r2SCAN with spin–orbit coupling gives AgInO(SeO4) [C2/c] (remark: The undoped crystal's own electrons and holes change the coefficient by 10 μV/K or more up to 10¹⁹ per cm³ at 900 K, and the second set's often at heavier doping and lower temperature too. Those values, of which some even have their sign reversed, hang on the gap, and on giving electrons and holes the same relaxation time. r2SCAN usually makes a gap too narrow. HSE06 gives these bands a gap of 2.26 eV) a S<sub>undoped</sub>(600 K) with DOS scattering of -866 uV/K and a S<sub>undoped</sub>(900 K) with DOS scattering of -566 uV/K.

DFT-r2SCAN gives amorphous Si74P26 oxide (remark: a learned potential made the glass) a zero-frequency dielectric constant of 4.193.